ZrW2O8 (C2/m) by r2SCAN+rVV10 → mean Bader basin volume V_Bader of Zr 10.1 Å³, mean Bader basin volume V_Bader of W 10.6 Å³, mean Bader basin volume V_Bader of O 15.7 Å³